First-principles data

SrTaNO2 (Pmc21), -2% uniaxial strain along [010]
functional: PET-MAD-S 1.6 (machine-learned potential)
atomic volume: 13 Å³ per atom

K$_3$TaCl$_2$F$_6$ (P$\bar{3}$m1)
functional: r²SCAN shifted to the HSE06 gap
RI (long-wavelength limit): 1.53
optical dielectric constant: 2.33
RI at 589 nm: 1.54
optical birefringence (λ → ∞): 0.007
birefringence at 589 nm: 0.007
ν$_d$: 56

YInO3 (P63cm)
functional: r2SCAN
crystal density: 5.97 g/cc
decomposition energy ΔE$_d$ (compound minus competing phases): 4 meV/atom
cohesive energy: 5.87 eV per atom

LaS5 (Cmcm)
functional: r²SCAN+D4
atomic volume: 25 Å³ per atom